Computed values

Calculations on MgAu4Al2 in P63/mmc, #194 with DFT-r2SCAN yield an ε2 at 3 eV excluding the intraband (Drude) term of 7.7 and an ε2 at 5 eV excluding the intraband (Drude) term of 3.8. Calculations on Na2ZnGeTe4 in I-4, #82 with DFT-PBEsol yield a direction-averaged hole mass mh (harmonic mean) of 0.368 mₑ, a C11 of 44.10 GPa, a C12 of 21.29 GPa, a C13 of 19.56 GPa and a C33 of 16.86 GPa. Calculations on Sc2RuIn in P4/mmm, #123 with BLYP yield an electronic density of states near the Fermi level (within about 0.2 eV) of 0.405 states/eV per atom and a mean Fermi speed of 5.238 10⁵ m/s. Calculations on ordered In0.25Ga0.75Sb in P-43m, #215 with r2SCAN+rVV10 yield an energy above the hull (EAH) of 14 meV per atom, a cohesive energy per atom of 3.06 eV/atom, a density of 5.62 g/cc and a spin-orbit-corrected formation energy per atom of -0.191 eV/atom.